compound	symmetry	theory	result
La2V2N5	P1	DFT-r2SCAN	n(N 2p) per atom summed over filled states 4.0; mean energy of the filled nitrogen 2p states measured from the valence band edge -3.52 eV
Rh₅Ge₂Si	Pbam	DFT-r2SCAN	n(Rh 4d) per atom summed over filled states 8.4; barycentre of the filled part of the Rh 4d band referenced to the Fermi energy -2.93 eV; n(Ge 4s) per atom summed over filled states 1.3; barycentre of the filled part of the Ge 4s band referenced to the Fermi energy -9.94 eV; n(Ge 4p) per atom summed over filled states 2.6; barycentre of the filled part of the Ge 4p band referenced to the Fermi energy -4.74 eV
La₂PdCu₆Al₃	P2/m	DFT-r2SCAN	n(La 5d) per atom summed over filled states 2.4; barycentre of the filled part of the La 5d band referenced to the Fermi energy -2.43 eV; n(La 4f) per atom summed over filled states 0.2; barycentre of the filled part of the La 4f band referenced to the Fermi energy -2.12 eV; n(Pd 4d) per atom summed over filled states 9.4; barycentre of the filled part of the Pd 4d band referenced to the Fermi energy -3.25 eV
Rb₂Zn(SeO₃)₂	R3̄m	DFT-r2SCAN	n(Rb 4p) per atom summed over filled states 6.0; mean energy of the filled rubidium 4p states measured from the valence band edge -8.94 eV; n(Zn 3d) per atom summed over filled states 10; mean energy of the filled zinc 3d states measured from the valence band edge -3.98 eV; n(Se 4p) per atom summed over filled states 2.2; mean energy of the filled selenium 4p states measured from the valence band edge -4.43 eV